DFT (r2SCAN) run on Sr₄TaSbN₂O₆ [Amm2] finished: unit cell volume = 413.4 Å³, number of formula units Z = 2, volume per atom = 14.76 Å³
DFT (r2SCAN) run on Ca₄NiAu [Pmc2₁] finished: unit cell volume = 365.0 Å³, number of atoms in the cell = 12
PET-OMAD-S (machine-learned potential) run on RePt [Pmma] finished: unit cell volume (Z = 2) = 58.46 Å³
r2SCAN+rVV10 run on HfTa₂O₇ [P2₁/c] finished: unit cell volume (80 atoms) = 938.4 Å³, volume per atom = 11.73 Å³
r2SCAN0+SOC run on AuHg₂GaS₄ [I4̄2m] finished: unit cell volume (16 atoms) = 367.4 Å³
DFT-PBEsol run on Sc₄As₃S [Cmmm] finished: unit cell volume (Z = 2) = 306.2 Å³
r2SCAN+rVV10 run on Ba2GaAsTe5 [Pnma] finished: unit cell volume (36 atoms) = 1257 Å³
DFT (r2SCAN) run on Mn₂Au₃ [I4/mmm] finished: unit cell volume = 166.6 Å³, number of formula units Z = 2, volume per atom = 16.66 Å³
r2SCANh run on AuScS₂ [Pnma] finished: unit cell volume = 332.8 Å³, number of atoms in the cell = 16
r2SCAN+rVV10 run on BaTi(BO₃)₂ [P6₃/m] finished: unit cell volume = 239.0 Å³, number of atoms in the cell = 20, volume per atom = 11.95 Å³
PBE+D3(BJ) run on hexagonal CsMgCl₃ [P6₃/mmc] finished: unit cell volume = 286.8 Å³, number of formula units Z = 2
optB88-vdW run on SnCSi [P3m1] finished: unit cell volume (Z = 2) = 108.0 Å³
DFT (r2SCAN) run on Y₆UO₁₂ [R3̄] finished: unit cell volume (hexagonal axes) = 802.6 Å³, number of atoms in the cell = 57, volume per atom = 14.08 Å³
r2SCAN+rVV10 run on K₂BaHgSb₂ [Pmc2₁] finished: unit cell volume (Z = 2) = 421.0 Å³
r2SCAN+rVV10 run on Ta₂In₂O₂BrCl₇ [P1] finished: unit cell volume = 335.6 Å³, number of formula units Z = 1
DFT-PBEsol run on HfNb₂Pd₁₅Si₃ [Cmmm] finished: unit cell volume = 634.2 Å³, number of atoms in the cell = 42, volume per atom = 15.10 Å³
DFT (r2SCAN) run on cubic Laves phase LuCo2 [Fd-3m] finished: unit cell volume (Z = 8) = 353.3 Å³, volume per atom = 14.72 Å³
PET-MAD-S 1.6 (machine-learned potential) run on Sn₇C [P4̄3m] finished: unit cell volume (8 atoms) = 235.9 Å³
revPBE+D3 run on B2 TiCo [Pm-3m] finished: unit cell volume (2 atoms) = 25.12 Å³
DFT-PBEsol run on BaZnBiH [P3m1] finished: unit cell volume (Z = 1) = 94.39 Å³
PET-OMAD-S (machine-learned potential) run on LiCa₃ [Pm3̄m] finished: unit cell volume = 145.5 Å³, number of formula units Z = 1
DFT (r2SCAN) run on CrTi₃N₄ [Pm3̄m] finished: unit cell volume = 74.72 Å³, number of atoms in the cell = 8
SevenNet-l3i5 (machine-learned potential) run on 4H-SrMnO3 [P63/mmc] (remark: not the ground state) finished: unit cell volume (20 atoms) = 245.6 Å³, volume per atom = 12.28 Å³
PET-OMat-S (machine-learned potential) run on Ga4SeS3 [Pm] finished: unit cell volume = 196.6 Å³, number of formula units Z = 1
DFT-PBEsol run on IrCu₇ [Pmmm] finished: unit cell volume = 94.01 Å³, number of atoms in the cell = 8
DFT-PBEsol run on 10H-SiC [P3m1] finished: unit cell volume = 207.8 Å³, number of atoms in the cell = 20
DFT-PBEsol run on Ca₂MgSbBi [Cmc2₁] finished: unit cell volume (20 atoms) = 588.1 Å³
DFT (r2SCAN) run on Fe₂Al₂Si₃ [C2/m] finished: unit cell volume = 196.8 Å³, number of formula units Z = 2, volume per atom = 14.06 Å³
DFT (r2SCAN) run on CuAu-I GaAlAs₂ finished: unit cell volume = 91.25 Å³, number of formula units Z = 1
DFT (r2SCAN) run on PtZn8 [I4/mmm] finished: unit cell volume = 252.3 Å³, number of atoms in the cell = 18
DFT (r2SCAN) run on VNiC [Cmcm] finished: unit cell volume = 108.8 Å³, number of formula units Z = 4, volume per atom = 9.070 Å³
DFT (r2SCAN) run on BaLa₂N₂ [I4/mmm] finished: unit cell volume = 270.6 Å³, number of atoms in the cell = 10